## Ag8Sn (I4/mmm)
SCAN results
remark: doubtful: it includes the strain energy of another functional's geometry
energy of formation: 0.01 eV per atom

## ordered In0.4Ga0.6P0.8Sb0.2 (Cm, No. 8)
r2SCAN+SOC results
remark: doubtful: it includes the strain energy of another functional's geometry
energy of formation: -0.38 eV per atom

## Pd2Be9Zn (P-4m2, No. 115)
r2SCAN meta-GGA results
energy of formation: -0.32 eV per atom

## H3CdSCl3 (Pm, No. 6)
r2SCAN+D3(BJ) results
energy of formation: -0.74 eV per atom